Simulation summary

* tetragonal Ca8Zn3CoSi8O28 (P-4, #81): r2SCAN+U in-plane (ab) electron effective mass 0.47 mₑ, m_e*[001] 0.55 mₑ
* triclinic PbBiO(PO4) (P-1, #2): r2SCAN electron mass 14° off the [10−1] direction 0.49 mₑ, electron mass 4° off the [101] direction 0.59 mₑ, electron effective mass at 13° from the normal to the ac plane 2.5 mₑ
* monoclinic KCu3O2(AsO4)2 (C2/m, #12): r2SCAN m_e* at 2° from a 1.3 mₑ, conduction-band effective mass along b 2.4 mₑ, electron effective mass along a direction 2° from the reciprocal axis c* 6.6 mₑ
* monoclinic barium orthotitanate: r2SCAN electron effective mass along a direction 14° from the reciprocal axis c* 0.77 mₑ, m_e* at 14° from a 1.4 mₑ, conduction-band effective mass along b 2.2 mₑ
* monoclinic C17H11N3O3 (P2_1, #4): r2SCAN+rVV10 electron effective mass perpendicular to the ab plane 5.7 mₑ, electron effective mass along [100] 10 mₑ
* rhombohedral TlSbTeSe (R3m, #160): r2SCAN+rVV10 in-plane (ab) electron effective mass 0.13 mₑ, m_e*[001] 0.10 mₑ
* monoclinic KFeCr2O7(O2) (P2_1/m, #11): r2SCAN+U conduction-band effective mass along b 1.0 mₑ, electron mass 14° off the [10−1] direction 2.2 mₑ, electron effective mass at 22° from the normal to the bc plane 4.7 mₑ
* PmCmV2O8 (I-4m2): r2SCAN in-plane (ab) electron effective mass 1.2 mₑ, m_e*[001] 0.92 mₑ
* rhombohedral KSr2InBr6 (R3, #146): r2SCAN+rVV10 in-plane (ab) electron effective mass 1.2 mₑ, m_e*[001] 0.70 mₑ
* trigonal Lu2O2Se (lutetium oxyselenide) (P-3m1, #164): r2SCAN in-plane (ab) electron effective mass 0.46 mₑ, m_e*[001] 0.47 mₑ
* tetragonal CsRb2TiF7 (P4/mbm, #127): r2SCAN m_e*[001] 28 mₑ
* monoclinic Na2Mg2O3 (P2_1/c, #14): r2SCAN electron m* at 13° relative to the c axis 0.38 mₑ, effective electron mass m*_e (⊥ to that direction) 0.40 mₑ
* Ca3BCNCl2 (Pnma): r2SCAN conduction-band effective mass along b 0.46 mₑ, electron effective mass along [100] 0.80 mₑ, m_e*[001] 1.1 mₑ
* LiGdSe2 (R-3m): r2SCAN in-plane (ab) electron effective mass 0.55 mₑ, m_e*[001] 0.59 mₑ
* SrGeMoO5 (C2/c): r2SCAN+U m_e*[001] 0.91 mₑ, effective mass of electrons normal to the (100) plane 7.0 mₑ
* Ge3Te2Se (P3m1): r2SCAN+rVV10 in-plane (ab) electron effective mass 0.33 mₑ, m_e*[001] 0.10 mₑ
* tetragonal AgHgGaBr4 (I-4, #82): r2SCAN+rVV10 in-plane (ab) electron effective mass 3.2 mₑ, m_e*[001] 0.87 mₑ
* triclinic C18H10Cl4N2 (P-1, #2): r2SCAN+rVV10 electron effective mass along [100] 1.1 mₑ, m_e*[001] 26 mₑ
* orthorhombic Sr2PoO4 (Pbam, #55): r2SCAN m_e*[001] 0.27 mₑ, electron effective mass along [100] 1.6 mₑ, conduction-band effective mass along b 10 mₑ
* PbF4 (I4/mmm): r2SCAN+rVV10 in-plane (ab) electron effective mass 0.64 mₑ, m_e*[001] 0.72 mₑ
* KTbSnCl6 (P-31c): r2SCAN+rVV10 in-plane (ab) electron effective mass 3.2 mₑ, m_e*[001] 3.6 mₑ
* CdTi(PO4)2 (C2/m): r2SCAN conduction-band effective mass along b 1.4 mₑ, electron effective mass along a direction 13° from the reciprocal axis c* 14 mₑ, m_e* at 13° from a 36 mₑ
* monoclinic CuMn5O12 (C2/m, #12): r2SCAN+U+rVV10 conduction-band effective mass along b 2.4 mₑ, electron effective mass along [100] 7.4 mₑ
* tetragonal LaNpO2Cl2 (P4mm, #99): r2SCAN in-plane (ab) electron effective mass 4.0 mₑ, m_e*[001] 19 mₑ